- InB3Sb4 in R3m: DFT (PBE) cell volume (hexagonal axes, Z = 3) 547.9 Å³, volume per atom 22.83 Å³
- Ga8P5As2Sb in R3m: PET-OMat-S (machine-learned potential) cell volume (hexagonal axes) 1086 Å³, number of formula units Z 3
- TiAl$_4$GeO$_{10}$ in No. 38: r2SCAN+D3(BJ)-ATM cell volume (Z = 2) 318.2 Å³
- GeSc$_2$Te$_4$ in No. 119: SevenNet-0 (machine-learned potential) cell volume 414.9 Å³, number of atoms in the cell 14
- C6Cl2N2S4 in P21/c: rVV10 cell volume 461.8 Å³, number of atoms in the cell 28
- ThCl$_2$F$_2$ in No. 13: r2SCAN+rVV10 cell volume 1596 Å³, number of atoms in the cell 80
- TaZrSi$_4$ in No. 22: PET-OMAD-S (machine-learned potential) cell volume (24 atoms) 364.3 Å³
- SnSiGe5C in Cm: HSE06 hybrid DFT cell volume 328.3 Å³, number of formula units Z 2